DFT results

Calculations on a Si2N2O(110)/InGaZnO4(11-20) junction with r2SCAN+rVV10 with HSE06 band edges yield a valence offset (film less substrate) of 0.808 eV and a conduction offset (film less substrate) of 4.47 eV.
Calculations on a NdCuS2(001)/MgCl2(0001) junction with r2SCAN+rVV10 with HSE06 band edges (remark: 4f levels left out) yield a valence offset (film less substrate) of 3.35 eV and a conduction offset (film less substrate) of -1.58 eV.
With r2SCAN+rVV10 with HSE06 band edges, we obtain for a CaPdF6(01-12)/Cu3VSe4(110) junction a valence offset (film less substrate) of -3.33 eV and a conduction offset (film less substrate) of -0.589 eV.
Calculations on a LiF(100)/Nd2O3(0001) junction with r2SCAN+rVV10 with HSE06 band edges (remark: 4f levels left out) yield a valence offset (film less substrate) of -3.08 eV and a conduction offset (film less substrate) of 3.49 eV.
Calculations on an InSe(0001) [P63/mmc]/Pb3O4(100) junction, coincidence cell 2 with r2SCAN+rVV10 with HSE06 band edges yield a valence offset (film less substrate) of 0.789 eV and a conduction offset (film less substrate) of 0.169 eV.
Calculations on Pmc21 AlInN2(100) [wurtzite (11-20)] on R-3m Ba3Nb2O8(0001) with r2SCAN+rVV10 with HSE06 band edges yield a valence offset (film less substrate) of 2.61 eV and a conduction offset (film less substrate) of -1.06 eV.
With r2SCAN+rVV10 with HSE06 band edges, we obtain for a CuAlTe2(001)/cubic CdS(100) junction, coincidence cell 2 a valence offset (film less substrate) of 1.58 eV and a conduction offset (film less substrate) of 1.58 eV.
With r2SCAN+rVV10 with HSE06 band edges, we obtain for P63mc InN(0001)A on P3121 BiPO4(0001) a valence offset (film less substrate) of 1.23 eV.
Calculations on a ZnTe(110)/MgTi2O5(001) junction with r2SCAN+rVV10 with HSE06 band edges yield a valence offset (film less substrate) of 2.25 eV and a conduction offset (film less substrate) of -0.168 eV.
Calculations on a Se(10-10)/BaI2(101) junction with r2SCAN+rVV10 with HSE06 band edges yield a valence offset (film less substrate) of 0.446 eV and a conduction offset (film less substrate) of -1.88 eV.
Calculations on a ZnSnSb2(100)/GaSb(100) junction, coincidence cell 2 with r2SCAN+rVV10 with dielectric-dependent hybrid r2SCAN band edges (remark: not checked against measurements) yield a valence offset (film less substrate) of 0.10 eV and a conduction offset (film less substrate) of -0.15 eV.
Calculations on a Bi2SiO5(100)/NaLuS2(10-14) junction with r2SCAN+rVV10 with HSE06 band edges yield a valence offset (film less substrate) of -1.42 eV.
Calculations on F-43m Li2AgSb(100) on Fm-3m CaS(100) with r2SCAN+rVV10 with HSE06 band edges yield a valence offset (film less substrate) of 3.26 eV and a conduction offset (film less substrate) of 0.53 eV.
With r2SCAN+rVV10 with HSE06 band edges, we obtain for a NaCl(110)/SiC(110) [F-43m] junction, coincidence cell 2 a valence offset (film less substrate) of -3.10 eV and a conduction offset (film less substrate) of 1.36 eV.
Calculations on a TiO2(101) [I41/amd]/K2S3(100) junction with r2SCAN+rVV10 with HSE06 band edges yield a valence offset (film less substrate) of -2.84 eV and a conduction offset (film less substrate) of -1.61 eV.
Calculations on P21/c Ba3As14(011) on P63mc CdSe(10-10) with r2SCAN+rVV10 with HSE06 band edges yield a valence offset (film less substrate) of 0.90 eV and a conduction offset (film less substrate) of 1.20 eV.
Calculations on an InGaP2(112) [zincblende (110)]/ScAuSn(110) junction with r2SCAN+rVV10 with HSE06 band edges yield a valence offset (film less substrate) of -1.10 eV and a conduction offset (film less substrate) of 0.52 eV.
With r2SCAN+rVV10 with HSE06 band edges, we obtain for an Y3TaO7(110)/GeSb2Te4(0001) junction a valence offset (film less substrate) of -3.02 eV.
Calculations on a BaMg2Bi2(10-11)/BeTe(110) junction with r2SCAN+rVV10 with HSE06 band edges yield a valence offset (film less substrate) of 1.76 eV and a conduction offset (film less substrate) of -0.0537 eV.
Calculations on a CsCl(110)/rhombohedral Al2O3(0001) junction with r2SCAN+rVV10 with HSE06 band edges yield a valence offset (film less substrate) of 0.312 eV and a conduction offset (film less substrate) of -1.30 eV.
Calculations on a PbSe(100)/CuPN2(101) junction with r2SCAN+rVV10 with HSE06 band edges yield a valence offset (film less substrate) of 1.49 eV.
Calculations on Fm-3m CsF(110) on P63/m Ba4Ta2O9(10-10) with r2SCAN+rVV10 with HSE06 band edges yield a valence offset (film less substrate) of -2.82 eV and a conduction offset (film less substrate) of -1.07 eV.
With r2SCAN+rVV10 with HSE06 band edges, we obtain for R-3c Ga2O3(10-11) on Pm-3m Ca3SnO(100) a valence offset (film less substrate) of -4.74 eV and a conduction offset (film less substrate) of -0.35 eV.
With r2SCAN+rVV10, we obtain for a CuBr(110)/ZnSe(110) junction (remark: not checked against measurements) a valence offset (film less substrate) of 1.01 eV and a conduction offset (film less substrate) of 0.10 eV.